| Formula | Space group | Case | Functional | Remark | Result | lab value |
|---|---|---|---|---|---|---|
| In$_4$Sc$_3$Lu | I4/mmm, No. 139 | - | DFT-PBEsol | without LO-TO splitting | ω$_{max}$(Γ) 236 cm^-1 | - |
| tetragonal YSi$_2$(001)/hexagonal ZnS(10-10) [4H polytype] | - | - | r²SCAN+rVV10 | this method failed a lab check: work of separation | ideal work of separation 0.74 J m-2 | - |
| AlCuLa$_2$S$_5$ | Cmc2$_1$, No. 36 | - | DFT-HSE06 | - | calculated energy band gap 1.86 eV | - |
| Co$_9$YSi$_2$ | I4$_1$/amd, No. 141 | - | DFT-r2SCAN | - | free-carrier plasma frequency 2.40 eV; r.m.s. Fermi speed 1.97 ×10⁵ m/s; ρ$_0$ × λ 22.8 ×10⁻¹⁶ Ω m²; ω$_p$,min 2.38 eV; ω$_p$,max 2.43 eV; figure of merit ρλ along the optimal transport axis 22.5 ×10⁻¹⁶ Ω m² | - |
| Tb$_2$Te$_4$O$_{11}$ | C2/c, No. 15 | for T = 300 K | DFT-r2SCAN | - | phonon thermal conductivity 2.5 W/(m K); isotopically pure κ$_{ph}$ 2.5 W/(m K); polycrystalline lattice thermal conductivity (100 nm grain size) 1.8 W/(m K); lattice contribution to the thermal diffusivity 1.1 mm²/s; isochoric volumetric heat capacity 2.24 MJ/(m³ K); heat-capacity-weighted relative anharmonic linewidth (% of phonon frequency) 2.4 | - |
| MnCu$_2$SiSe$_4$ | I-42m, No. 121 | $\mathrm{Sb_{Si}}$ defect, on 1 of 4 sublattice sites | DFT-HSE06 | doubtful: it includes the strain energy of another functional's geometry | ΔE$_{sub}$ 1.78 eV | - |
| Sc$_2$Se$_3$ | Fddd, No. 70 | - | DFT-HSE06 | - | calculated direct band gap 1.47 eV | band gap 2.13 eV |
| InCdSbTe | R3m, No. 160 | - | r²SCAN+rVV10 | - | C11 72.4 GPa; C12 31.7 GPa; C13 27.5 GPa; C33 77.8 GPa; C44 15.4 GPa; C14 -6.1 GPa | - |
| Cu$_6$B$_{12}$O$_{25}$ | C2, No. 5 | - | r²SCAN+U | - | calculated direct band gap 1.13 eV | - |
| C$_2$H$_6$N$_4$NaO$_4$P | C2/c, No. 15 | - | r²SCAN+rVV10 | - | linear pressure coefficient of E$_g$ -84.3 meV/GPa; calculated hydrostatic deformation potential of the gap (dE_g/dlnV) 1.96 eV; calculated volume deformation potential of the minimum direct band gap 1.80 eV; bulk modulus 23.3 GPa | - |
| C17H16N4S | P-1 | - | DFT-HSE06 | - | calculated energy band gap 2.48 eV | - |
| Al$_2$AgAsSe$_2$ | I-4m2, No. 119 | - | DFT-HSE06 | - | calculated minimum vertical band gap 1.888 eV; harmonic mean of the directional hole effective masses 0.393 mₑ | - |
| AuAgZr | P2$_1$/m, No. 11 | - | DFT-r2SCAN | - | molecular-field ordering temperature 220 K; Θ$_{CW}$ 186 K | - |
| Mn$_4$W$_2$TaB$_4$ | I4/mmm, No. 139 | - | DFT-r2SCAN | - | G-modulus 164 GPa; modulus of elasticity in tension 412 GPa | - |
| Ca2RhIrSi2 | Ibam | - | DFT-r2SCAN | - | mean net atomic charge of Ca from Bader analysis 1.33 e; mean net atomic charge of Rh from Bader analysis -0.96 e; mean net atomic charge of Ir from Bader analysis -1.65 e; mean net atomic charge of Si from Bader analysis -0.02 e | - |
| BeLiRbTe$_2$ | I-4m2, No. 119 | - | r²SCAN+rVV10 | - | calculated min. direct gap (incl. SOC) 2.31 eV | - |
| V$_3$ZrO$_9$ | Cc, No. 9 | - | r²SCAN+U | - | Curie point T$_c$ 4.6 K; molecular-field ordering temperature 7.9 K; Θ$_{CW}$ 7.9 K; energy span of the magnon dispersion 7.7 meV; spin wave stiffness D 15 meV Å²; exchange stiffness 0.03 pJ/m | - |
| PdRhGe | Pnma, No. 62 | - | DFT-r2SCAN | - | B$_0$ 178 GPa | - |
| pyrophyllite dehydroxylate (Al$_2$Si$_4$O$_{11}$) | - | self-trapped hole | r²SCAN+rVV10 | - | polaron binding energy 1.14 eV; E$_t$ − E$_v$ 2.42 eV; lattice deformation energy 1.28 eV; hopping barrier 0.43 eV | - |
| AlGaCoFe | Pmmm, No. 47 | - | DFT-r2SCAN | - | magnetic moment per atom 0.20 μB per atom | - |
| UTlF$_6$ | R-3, No. 148 | - | SevenNet-0 (machine-learned potential) | - | B$_0$ 14 GPa | - |
| SnCuAu$_2$ | R3m, No. 160 | - | DFT-HSE06 | - | calculated energy band gap 0.00 eV | - |
| WMo2Te2Se4 | P3m1 | - | r²SCAN+rVV10 shifted to the HSE06 gap | - | calculated absorption onset relative to the band gap 0.70 eV; absorption threshold for vertical transitions at α = 10 μm⁻¹ 1.70 eV; direct-transition absorption coefficient α(589 nm) 25 per μm; ideal PCE at 0.5 μm absorber thickness (direct transitions only) 14.5 % | - |
| C$_3$Si$_7$ | Cm, No. 8 | ε$_{biax}$ = +0.8% in the (001) plane | GFN1-xTB (tight binding) | - | volume per atom 15.1 Å³ per atom | - |